Computed values

HfIrCoIn (F-43m, cubic); DFT (LDA); magnetization M 0.22 μB per atom
MnFeSb (Pnma, orthorhombic); DFT (r2SCAN); magnetization M 1.34 μB per atom
FeCo3Ni2 (P-62m); DFT (r2SCAN); magnetization M 1.56 μB per atom
LaNiO2 (P4/mmm, tetragonal), -2.4% (001) biaxial strain, out-of-plane dimension fixed; HSEsol; magnetization M 0.24 μB per atom
La8Co2Ni (Cm, monoclinic); DFT (r2SCAN); magnetization M 0.00 μB per atom
Sc2Au2Sn (P4/mbm); DFT (r2SCAN); magnetization M 0.00 μB per atom
KCo(SO4)2 (C2/m, monoclinic); r²SCAN+U; magnetization M 0.00 μB per atom
Ag2ZnIn2S5 (C2221); r²SCAN+rVV10; magnetization M 0.00 μB per atom
VSe (P6_3/mmc, hexagonal); DFT (PBEsol) (remark: not the ground state); magnetization M 1.01 μB per atom
Sr6V5MoO18 (P-3m1, trigonal); DFT (r2SCAN) (remark: the magnetic order is undecided); magnetization M 0.02 μB per atom
CsCl-type UAs, (110)-oriented surface, film thickness 12.2 Å; DFT (r2SCAN); magnetization M 1.48 μB per atom
La2NiVO6 (R-3), at 1.5 GPa; r²SCAN+rVV10; magnetization M 0.10 μB per atom